Calculated properties

La2RhPd (space group Amm2, orthorhombic) by r2SCAN meta-GGA -> ε′(633 nm) 1.6, imaginary permittivity ε″ at 633 nm 23
Pd2Al13 (space group P-1) by r2SCAN meta-GGA -> ε′(633 nm) -29, imaginary permittivity ε″ at 633 nm 29